We ran hybrid DFT (HSE06) on Al 2p3/2 in In7AlAs8 (F-43m) and found that its BE relative to the VBM is 73.13 eV.
When the In 3d core level of InAl7N8 (Cm) (reference: indium, in space group 139) is calculated with DFT (r2SCAN), the BE relative to the VBM is 442.52 eV, the core-level ΔEb is -1.38 eV, the initial-state term of the binding energy shift ΔEB is -2.72 eV and the core-hole screening contribution to the binding energy shift is 1.34 eV.
We ran hybrid DFT (HSE06) on the Ge 3d5/2 core level of ZrGeO4 (I41/a) and found that its BE relative to the VBM is 28.30 eV.
We ran DFT (r2SCAN) on O 1s in anatase (titanium dioxide) (reference: IrO2, in space group 136) and found that its BE relative to the VBM is 527.63 eV, its core-level ΔEb is -2.37 eV, its initial-state term of the binding energy shift ΔEB is -3.41 eV and its core-hole screening contribution to the binding energy shift is 1.04 eV.
We ran hybrid DFT (HSE06) on F 1s in SiNF (Pmn21) and found that its BE relative to the VBM is 682.54 eV.
We ran hybrid DFT (HSE06) on the Mo 3d5/2 core level of CuMoO4-III (P-1) and found that its BE relative to the VBM is 228.67 eV.
When Ba 3d in BaMg2Sb2 (P-3m1) (reference: barium, in space group 229) is calculated with DFT (r2SCAN), the BE relative to the VBM is 780.01 eV, the core-level ΔEb is -0.49 eV, the initial-state term of the binding energy shift ΔEB is -1.45 eV and the core-hole screening contribution to the binding energy shift is 0.96 eV.
We ran hybrid DFT (HSE06) on O 1s in Li2TaNbO6 (R3) and found that its BE relative to the VBM is 526.20 eV.
We ran hybrid DFT (HSE06) on Si 2p3/2 in thortveitite (scandium disilicate) (C2/m) and found that its BE relative to the VBM is 98.32 eV.
When N 1s in La(CN2)F (Cmcm) (reference: TiN, in space group 225) is calculated with DFT (r2SCAN), the BE relative to the VBM is 396.40 eV, the core-level ΔEb is -0.77 eV, the initial-state term of the binding energy shift ΔEB is -2.47 eV and the core-hole screening contribution to the binding energy shift is 1.71 eV.
When Ca 2p3/2 in Ca4PdO6 (R-3c) is calculated with hybrid DFT (HSE06), the BE relative to the VBM is 342.75 eV.
We ran hybrid DFT (HSE06) on O 1s in C-type scandium oxide and found that its BE relative to the VBM is 526.17 eV.
When Te 3d5/2 in In4Te3 (tetraindium tritelluride) (Pnnm) is calculated with hybrid DFT (HSE06), the BE relative to the VBM is 569.47 eV.
When the Si 2p3/2 core level of chalcopyrite ZnSiAs2 (I-42d) is calculated with hybrid DFT (HSE06), the BE relative to the VBM is 99.89 eV.
When Nb 3d in SnNb2O6 (tin niobate) (C2/c) (reference: niobium, in space group 229) is calculated with DFT (r2SCAN), the BE relative to the VBM is 205.76 eV, the core-level ΔEb is 3.46 eV, the initial-state term of the binding energy shift ΔEB is 2.02 eV and the core-hole screening contribution to the binding energy shift is 1.44 eV.
When the Cu 2p3/2 core level of Cu2HgSiS4 (Pmn21) is calculated with hybrid DFT (HSE06), the BE relative to the VBM is 929.41 eV.
We ran DFT (r2SCAN) on Y 3d in Y3SbO7 (Cmcm) (reference: yttrium, in space group 194) and found that its BE relative to the VBM is 155.26 eV, its core-level ΔEb is -0.54 eV, its initial-state term of the binding energy shift ΔEB is -2.97 eV and its core-hole screening contribution to the binding energy shift is 2.43 eV.
We ran DFT (r2SCAN) on P 2p in AsPO4 (Pnma) (reference: CoP, in space group 62) and found that its BE relative to the VBM is 131.15 eV, its core-level ΔEb is 1.65 eV, its initial-state term of the binding energy shift ΔEB is -0.93 eV and its core-hole screening contribution to the binding energy shift is 2.58 eV.
We ran hybrid DFT (HSE06) on the O 1s core level of Ba3V4O13 (C2/c) and found that its BE relative to the VBM is 526.54 eV.
We ran hybrid DFT (HSE06) on W 4f7/2 in W3MoSe8 (P-6m2) and found that its BE relative to the VBM is 31.40 eV.
When the N 1s core level of Ca2PO3N (Pnma) is calculated with hybrid DFT (HSE06), the BE relative to the VBM is 393.97 eV.
We ran DFT (r2SCAN) on the Au 4f core level of La3Au3Bi4 (I-43d) (reference: gold, in space group 225) and found that its BE relative to the VBM is 84.60 eV, its core-level ΔEb is 0.60 eV, its initial-state term of the binding energy shift ΔEB is 0.42 eV and its core-hole screening contribution to the binding energy shift is 0.18 eV.
We ran DFT (r2SCAN) on Te 3d in HgCdTe2 (P-4m2) (reference: NiTe2, in space group 164) and found that its BE relative to the VBM is 572.18 eV, its core-level ΔEb is -0.44 eV, its initial-state term of the binding energy shift ΔEB is -1.11 eV and its core-hole screening contribution to the binding energy shift is 0.67 eV.
We ran hybrid DFT (HSE06) on the Ga 2p3/2 core level of chalcopyrite CuGaTe2 (I-42d) and found that its BE relative to the VBM is 1114.34 eV.